Formula & Symmetry & Theory & Cell volume V [Å³] & Number of formula units Z & Volume per atom [Å³] \\
\hline
tetragonal NaMgSb & P4/nmm & DFT (r2SCAN) & 164.3 & 2 & 27.39 \\